Simulation summary

Au3AsTe4 [#121] was studied in HSE12s, where its cell volume equals 487.3 Å³ and its number of atoms in the cell equals 16.

Within PET-OMat-S (machine-learned potential), Ti2AgAl3 [#65] is found to have a cell volume (Z = 2) of 195.0 Å³.

RbCo3O6 [#12] was studied in DFT (PBEsol), where its cell volume equals 266.0 Å³, its number of formula units Z equals 2 and its volume per atom equals 13.30 Å³.

SrZnSbF [P4/nmm] was studied in r2SCAN+rVV10, where its cell volume (8 atoms) equals 171.8 Å³.

Within hybrid DFT (HSE06), ZnBr2 [#122] is found to have a cell volume (12 atoms) of 388.4 Å³ and a volume per atom of 32.37 Å³.

Within r2SCAN+D3(BJ), MgZn2O3 [#156] is found to have a cell volume (Z = 1) of 70.09 Å³.

Fe2Mn [#164] was studied in MACE-MPA-0 (machine-learned potential) (remark: not the ground state), where its cell volume equals 32.28 Å³ and its number of atoms in the cell equals 3.

Within DFT (r2SCAN), Cd2HgZn2S5 [#160] is found to have a cell volume (hexagonal axes) of 692.7 Å³, a number of atoms in the cell of 30 and a volume per atom of 23.09 Å³.

Within DFT (r2SCAN), Pb6S3Se2Te [P3m1] is found to have a cell volume of 426.7 Å³ and a number of atoms in the cell of 12.

Within PET-OMat-S (machine-learned potential), ZrTaSi2 [#26] is found to have a cell volume of 131.3 Å³, a number of formula units Z of 2 and a volume per atom of 16.41 Å³.

fluorite-type RhH2 was studied in r2SCAN+rVV10, where its cell volume equals 80.40 Å³, its number of formula units Z equals 4 and its volume per atom equals 6.700 Å³.

MgPd2Sn [#225] was studied in DFT (PBEsol), where its cell volume (16 atoms) equals 263.0 Å³ and its volume per atom equals 16.44 Å³.

Within PET-OMat-S (machine-learned potential), NiCu3 [#166] is found to have a cell volume (hexagonal axes, 12 atoms) of 137.5 Å³.

Within DFT (r2SCAN), Y3AsSe2 [#12] is found to have a cell volume of 290.3 Å³, a number of atoms in the cell of 12 and a volume per atom of 24.20 Å³.

Within DFT (PBEsol), CsZnAs [P4/nmm] is found to have a cell volume of 163.5 Å³ and a number of atoms in the cell of 6.

Within DFT (r2SCAN), Li2PbGeS4 [I-42m] is found to have a cell volume of 334.9 Å³, a number of atoms in the cell of 16 and a volume per atom of 20.93 Å³.

Y8GaGe3Te4 [R-3m] was studied in r2SCAN+rVV10, where its cell volume (hexagonal axes) equals 1315 Å³ and its number of atoms in the cell equals 48.

Within DFT (PBE), KYZr2O6 [#123] is found to have a cell volume of 140.1 Å³ and a number of atoms in the cell of 10.

Within DFT (r2SCAN), Al32PN31 [#215] is found to have a cell volume (64 atoms) of 683.5 Å³.

Within DFT (PBEsol), TiNb5C3 [#146] is found to have a cell volume (hexagonal axes) of 367.3 Å³ and a number of atoms in the cell of 27.

Within DFT (r2SCAN), BaAg2O2 [#141] is found to have a cell volume of 370.8 Å³, a number of atoms in the cell of 20 and a volume per atom of 18.54 Å³.

Y3Ag2Sn4 [C2/m] was studied in DFT (r2SCAN), where its cell volume (Z = 2) equals 447.7 Å³.

Within DFT (r2SCAN), Ta5W3 [#229] is found to have a cell volume (16 atoms) of 273.4 Å³.

MgV2O6 [#2] was studied in r2SCAN+U, where its cell volume equals 302.4 Å³, its number of atoms in the cell equals 27 and its volume per atom equals 11.20 Å³.

Within DFT (r2SCAN), Zn2SiO4 [#121] is found to have a cell volume of 172.7 Å³ and a number of formula units Z of 2.

Within DFT (PBEsol), TiMo6Mn [R-3m] is found to have a cell volume (hexagonal axes) of 353.0 Å³, a number of formula units Z of 3 and a volume per atom of 14.71 Å³.

Within DFT (r2SCAN), Cu2Al [#63] is found to have a cell volume of 147.7 Å³ and a number of formula units Z of 4.

Within hybrid DFT (HSE06), Cd2Zn3S2Te3 [#160] is found to have a cell volume (hexagonal axes, 30 atoms) of 826.9 Å³.

Within DFT (r2SCAN), Cu4Be3Al [#229] is found to have a cell volume (Z = 2) of 168.3 Å³.

Au2HgGeS4 [I-42m] was studied in DFT (PBEsol), where its cell volume (Z = 2) equals 360.0 Å³.

hcp Y [P63/mmc] was studied in vdW-DF3-opt2, where its cell volume equals 63.32 Å³ and its number of atoms in the cell equals 2.

Within DFT (PBEsol), Re3TcC2 [#31] is found to have a cell volume (12 atoms) of 135.8 Å³.